Within r2SCAN meta-GGA, Nb4Co5As5 [I-4] is found to have a Bader volume averaged over Nb sites of 13.7 Å^3, a Bader volume averaged over Co sites of 13.0 Å^3 and a Bader volume averaged over As sites of 20.4 Å^3.
Within r2SCAN meta-GGA, intermetallic Sc₄MgRu₂Ga [R3̄m] is found to have a Bader volume averaged over Sc sites of 11.5 Å^3, a Bader volume averaged over Mg sites of 6.9 Å^3, a Bader volume averaged over Ru sites of 34.0 Å^3 and a Bader volume averaged over Ga sites of 22.9 Å^3.